Calculated properties

With r2SCAN, we obtain for InMg₂Ca₅ (Pbam) a cell volume (16 atoms) of 533.3 Å³ and a volume per atom of 33.33 Å³.
With PBEsol, we obtain for U₂Ce₂B₃C₅ (Pmm2) a cell volume (Z = 1) of 142.9 Å³.
With PBE, we obtain for IrCoGeSi (Pmn2₁) a cell volume of 112.1 Å³, a number of formula units Z of 2 and a volume per atom of 14.01 Å³.
With r2SCAN, we obtain for AlSi₃ (P-1) a cell volume (Z = 8) of 634.2 Å³ and a volume per atom of 19.82 Å³.
Calculations on ZrTiS4 (R-3m) with PBEsol yield a cell volume (hexagonal axes) of 307.6 Å³ and a number of formula units Z of 3.
Calculations on CdAl₂S₄ (cadmium thioaluminate) (R-3m) with vdW-DF3-opt2 yield a cell volume (hexagonal axes, 21 atoms) of 451.0 Å³.
Calculations on EuZrO2Cl2 (P4mm) with PBEsol yield a cell volume of 100.2 Å³, a number of formula units Z of 1 and a volume per atom of 16.70 Å³.
Calculations on FeMn₇ (Fm-3m) with r2SCAN yield a cell volume of 430.7 Å³ and a number of atoms in the cell of 32.
Calculations on ordered Mg₀.₇₅Zn₀.₂₅Pt (P4/mmm) with r2SCAN yield a cell volume (8 atoms) of 121.0 Å³.
With r2SCAN, we obtain for InCuLu (P-62m) a cell volume (Z = 3) of 178.7 Å³ and a volume per atom of 19.85 Å³.
With PBEsol, we obtain for TcSb₂ (Pnnm) a cell volume (Z = 2) of 130.8 Å³.
With MACE-MPA-0 (machine-learned potential), we obtain for HfSc₃N₄ (Cmmm) a cell volume of 183.2 Å³ and a number of atoms in the cell of 16.